r2SCAN gives LiGaSi2N4 (I-4) a shear modulus of 129 GPa and a Young's modulus of 319 GPa. r2SCAN gives Mg1 Sn1 Yb1 (P-62m) a shear modulus of 37.7 GPa and a Young's modulus of 90 GPa. r2SCAN predicts that B3 Co1 Mo4 (I4/mcm) has a shear modulus of 155.6 GPa and a Young's modulus of 401 GPa. r2SCAN gives Nb1 Ti1 (Cmmm) a shear modulus of 33 GPa and a Young's modulus of 91 GPa. Experiment gives Ti0.5Nb0.5 (alloy, β, Im-3m) a Young's modulus of 85 GPa (polycrystal, annealed 800 C, water quenched). r2SCAN predicts that Bi1 Ga3 Hf2 (Cmcm) has a shear modulus of 62 GPa and a Young's modulus of 154 GPa. r2SCAN predicts that Be4 Sc1 Zr1 (F-43m) has a shear modulus of 53 GPa and a Young's modulus of 135 GPa. r2SCAN predicts that Eu1 Os4 Si2 V2 (I4/mmm) has a shear modulus of 114 GPa and a Young's modulus of 285 GPa. r2SCAN gives Au2 Bi3 Pd1 (P63/mcm) a shear modulus of 18 GPa and a Young's modulus of 50 GPa. r2SCAN gives La3 Li4 Sn4 (Immm) a shear modulus of 35.5 GPa and a Young's modulus of 85.7 GPa. PBE predicts that Co1 Ta1 Ti1 (Fddd) has a shear modulus of 38.9 GPa. r2SCAN gives Cd1 Pd1 Ti4 (P4/mmm) a shear modulus of 50 GPa and a Young's modulus of 133 GPa. PBE predicts that Al1 Ho2 Si2 (Immm) has a shear modulus of 59 GPa and a Young's modulus of 146 GPa.